Computed values

Crystal  Space group  Method  Result
MgC₄N₂H₄Cl₂  Cmmm, no. 65  DFT (r2SCAN)  volume of the unit cell 320.3 Å³; number of atoms in the cell 26; volume per atom 12.32 Å³
Sr3CaO  Pm-3m  DFT (r2SCAN)  volume of the unit cell (Z = 1) 168.8 Å³
LaMnCoGe  R3m, no. 160  PET-OMat-S (machine-learned potential)  volume of the unit cell (hexagonal axes) 231.9 Å³; number of atoms in the cell 12
Na₂PtIn  P6₃/mmc, no. 194  DFT (r2SCAN)  volume of the unit cell 179.0 Å³; number of atoms in the cell 8